With r²SCAN, we obtain for Au₈PtPd₂ (C2/m, #12) a width of the hyperbolic region of 0.00 eV and a mean imaginary part of the interband dielectric function from 800 to 2500 nm of 25.
With r²SCAN, we obtain for Al₄Au₈La (I4/mmm, #139) a width of the hyperbolic region of 0.00 eV and a mean imaginary part of the interband dielectric function from 800 to 2500 nm of 48.
Calculations on Bi₂Sn₃In₄ (C2/m, #12) with r2SCAN+rVV10 yield a width of the hyperbolic region of 0.00 eV and a mean imaginary part of the interband dielectric function from 800 to 2500 nm of 91.
With r²SCAN, we obtain for CuPd₄Sc₃ (R3̄m, #166) a width of the hyperbolic region of 0.00 eV and a mean imaginary part of the interband dielectric function from 800 to 2500 nm of 24.
Calculations on Ba5AuZn4 (P4/mmm) with r²SCAN yield a width of the hyperbolic region of 0.00 eV and a mean imaginary part of the interband dielectric function from 800 to 2500 nm of 20.
With r²SCAN, we obtain for Pd₂La₂Sr (P4/mbm, #127) a width of the hyperbolic region of 0.00 eV and a mean imaginary part of the interband dielectric function from 800 to 2500 nm of 35.
Calculations on Zn₅Au₃Ca₂ (P4̄m2, #115) with r²SCAN yield a width of the hyperbolic region of 0.00 eV and a mean imaginary part of the interband dielectric function from 800 to 2500 nm of 47.
With r²SCAN, we obtain for Ga₅Pd₆Mg (Cmmm, #65) a width of the hyperbolic region of 0.00 eV and a mean imaginary part of the interband dielectric function from 800 to 2500 nm of 16.